Calculated properties

Task: estimate the HSE06 result for Y₂ZnPt₃ in R3̄m.
Answer: mean atomic volume 18.4 A^3/atom

Task: estimate the linear response in PBEsol result for TaGe in P2₁3.
Answer: electron-phonon coupling parameter λ_el-ph 0.32

Q: What does r2SCAN give for PtF₄ in Fdd2?
A: The Frohlich constant for electrons is 1.86, the E_b (electron polaron) is 115 meV, the polaron effective mass m*_p (electron) is 7.7 m0, the Fröhlich polaron coupling constant for holes is 2.91 and the effective longitudinal optical phonon frequency is 60 meV.

Task: estimate the r2SCAN result for B₂NP in P4̄m2.
Answer: formation enthalpy -0.41 eV per atom

Q: What does r2SCAN with HSE06 band edges give for interstitial H in Ca3Ge4 in P63/m (in the growth that favours it most) (remark: further charges may be stable)?
A: The E_form (E_F at midgap) is 0.98 eV.

Task: estimate the r2SCAN+rVV10 result for Rb₃La₂AcSe₆ in C2/m.
Answer: calculated spin-orbit-corrected direct band-gap energy 2.75 eV

Task: estimate the r2SCAN with HSE06 band edges result for a N_{S} center in Ag₂BeSiS₄ in I4̄ (in the growth regime where the defect forms most readily) (remark: further charges may be stable).
Answer: formation energy at the VBM for charge state 0 2.74 eV and formation energy at the VBM for charge state -1 3.36 eV

Task: estimate the PBEsol result for In₆GaAs₇ in R3 (in the In₆GaP₇ lattice).
Answer: Voigt–Reuss–Hill shear modulus 27.60 GPa, Young's modulus (Voigt–Reuss–Hill average) 75.27 GPa, c11 135.9 GPa, c12 73.48 GPa and c13 66.46 GPa